Rb4O15 (P1, #1) | r²SCAN | volume of the conventional unit cell (Z = 1): 347.9 Å³
cubic YOH (F-43m, #216) | GGA-PBEsol | volume of the conventional unit cell (12 atoms): 143.6 Å³
YPd2Zn9 (I41/amd) | r²SCAN | volume of the conventional unit cell: 744.5 Å³ | number of formula units Z: 4
RbZn2VMoO8 (P-1, #2) | r²SCAN | volume of the conventional unit cell: 383.0 Å³ | number of atoms in the cell: 26 | volume per atom: 14.73 Å³
YPb3 (Pm-3m, #221) | OFR2 | volume of the conventional unit cell (Z = 1): 111.0 Å³ | volume per atom: 27.76 Å³
MoCu3Se4 (P-43m, #215) | HSE | volume of the conventional unit cell: 183.9 Å³ | number of atoms in the cell: 8
Rb2AgBiCl6 (Fm-3m) | TPSS | volume of the conventional unit cell (40 atoms): 1279 Å³
V2CSi (R-3m) | GGA-PBEsol | volume of the conventional unit cell (hexagonal axes, Z = 3): 134.8 Å³
TeSeO6 (R-3, #148) | r²SCAN | volume of the conventional unit cell (hexagonal axes, Z = 3): 250.7 Å³
TaNO (C2/m, #12) | r²SCAN | volume of the conventional unit cell (Z = 8): 324.4 Å³
RuPtNi2Si4 (Pm, #6) | GGA-PBEsol | volume of the conventional unit cell: 104.3 Å³ | number of atoms in the cell: 8 | volume per atom: 13.03 Å³
YSc2In2N5 (Imm2, #44) | GGA-PBE | volume of the conventional unit cell (20 atoms): 258.2 Å³
ordered AuGa0.5Al0.5Se2 (I-42m, #121) | GGA-PBEsol | volume of the conventional unit cell (16 atoms): 385.4 Å³ | volume per atom: 24.09 Å³
Sr2HfZrO6 (I4/m, #87) | GGA-PBE | volume of the conventional unit cell: 281.5 Å³ | number of formula units Z: 2
MgHF (F-43m, #216) | GGA-PBEsol | volume of the conventional unit cell (12 atoms): 114.7 Å³ | volume per atom: 9.561 Å³
WMoN2 (P-3m1, #164) | GGA-PBE | volume of the conventional unit cell: 40.54 Å³ | number of formula units Z: 1
TiVCo2Bi2 (P-4m2, #115) | PET-OMat-S (machine-learned potential) | volume of the conventional unit cell (6 atoms): 108.2 Å³
Ba3TaNbTiO9 (P3m1, #156) | r²SCAN | volume of the conventional unit cell: 202.3 Å³ | number of atoms in the cell: 15
TaCoCuAl (F-43m) | MACE-MPA-0 (machine-learned potential) | volume of the conventional unit cell (Z = 4): 215.6 Å³
V4Cr5 (C2/m, #12) | SevenNet-l3i5 (machine-learned potential) | volume of the conventional unit cell: 221.6 Å³ | number of atoms in the cell: 18
LaZrPO6 (P312, #149) | r²SCAN | volume of the conventional unit cell: 114.9 Å³ | number of atoms in the cell: 9
In2AlSb3 (I-4m2, #119) | r²SCAN | volume of the conventional unit cell (12 atoms): 398.5 Å³
Na5C8S2 (Imm2, #44) | r²SCAN | volume of the conventional unit cell: 478.8 Å³ | number of atoms in the cell: 30
MgTiTeO6 (P312, #149) | SevenNet-0 (machine-learned potential) | volume of the conventional unit cell (Z = 1): 104.2 Å³ | volume per atom: 11.58 Å³